HSE06 run on Be₂GeSiAs₄ (I4̄) finished: theoretical energy band gap = 1.25 eV
r2SCAN run on AuBaO₂(112̄0) surface (R3̄m), 8.4 Å film finished: theoretical energy band gap = 0.00 eV